First-principles data

Calculations on merenskyite (palladium ditelluride) with DFT-PBEsol yield a unit-cell volume (Z = 1) of 71.69 Å³.
Calculations on LaTeSe2O [P4/nmm] with DFT-PBEsol yield a unit-cell volume (10 atoms) of 231.2 Å³ and a volume per atom of 23.12 Å³.
With WC, we obtain for MgSc2Si2 [P4/mbm] a unit-cell volume of 183.2 Å³ and a number of atoms in the cell of 10.
With r2SCAN+U, we obtain for MgMnO3 [R-3] a unit-cell volume (hexagonal axes, 30 atoms) of 290.1 Å³ and a volume per atom of 9.670 Å³.
With DFT (r2SCAN), we obtain for ScHf3Mn8 [Cm] a unit-cell volume of 385.7 Å³ and a number of formula units Z of 2.
With PBE+U, we obtain for Li4Ag2CoO4 [P42/nmc] a unit-cell volume (22 atoms) of 270.2 Å³ and a volume per atom of 12.28 Å³.
Calculations on SrCaNCl [R-3m] with DFT (r2SCAN) yield a unit-cell volume (hexagonal axes) of 501.9 Å³ and a number of atoms in the cell of 24.
Calculations on Mn4TlAl [Cmmm] with hybrid DFT (HSE06) yield a unit-cell volume (12 atoms) of 152.6 Å³.
With DFT-PBEsol, we obtain for Zr2PtGe2 [C2/m] a unit-cell volume (Z = 4) of 355.1 Å³.
Calculations on cubic calcium metasilicate perovskite with AFQMC yield a unit-cell volume of 45.70 Å³ and a number of formula units Z of 1.
Calculations on AgBiSBr2 [Cmcm] with r2SCAN+rVV10 yield a unit-cell volume (20 atoms) of 516.4 Å³.
Calculations on PbSb2SnO6 [R3] with hybrid DFT (HSE06) yield a unit-cell volume (hexagonal axes) of 572.2 Å³, a number of formula units Z of 3 and a volume per atom of 19.07 Å³.
With DFT-PBEsol, we obtain for LaLu3Ti4O14 [R32] a unit-cell volume (hexagonal axes, 66 atoms) of 778.1 Å³.
Calculations on MgAl2GeP4 [I-4] with DFT (r2SCAN) yield a unit-cell volume (16 atoms) of 339.2 Å³.
Calculations on CdSn2O3 [P21/m] with DFT-PBEsol yield a unit-cell volume (Z = 2) of 209.6 Å³.
With MACE-MPA-0 (machine-learned potential), we obtain for CaBi2S4 [I422] a unit-cell volume of 359.4 Å³ and a number of atoms in the cell of 14.
Calculations on Nb6PtCu [Pm-3] with DFT (r2SCAN) yield a unit-cell volume (Z = 1) of 135.8 Å³.
Calculations on Ag2CdGeS2Se2 [Fmm2] with DFT (r2SCAN) yield a unit-cell volume of 789.2 Å³ and a number of formula units Z of 4.
Calculations on Hf2ZrZnP [Cmc21] with DFT-PBEsol yield a unit-cell volume of 374.7 Å³, a number of atoms in the cell of 20 and a volume per atom of 18.73 Å³.
With hybrid DFT (HSE06), we obtain for In4TeS [Amm2] a unit-cell volume (12 atoms) of 342.7 Å³.
With SevenNet-0 (machine-learned potential), we obtain for CoVS3 [P21/m] a unit-cell volume (10 atoms) of 151.3 Å³.
Calculations on Fe7Ni [Im-3m] with DFT (r2SCAN) yield a unit-cell volume of 184.8 Å³, a number of atoms in the cell of 16 and a volume per atom of 11.55 Å³.
Calculations on ScAl3O6 [P-3m1] with DFT-PBE yield a unit-cell volume (10 atoms) of 100.2 Å³.
Calculations on Rb3K2LiBi2 [R-3m] with DFT-PBEsol yield a unit-cell volume (hexagonal axes) of 976.9 Å³, a number of atoms in the cell of 24 and a volume per atom of 40.70 Å³.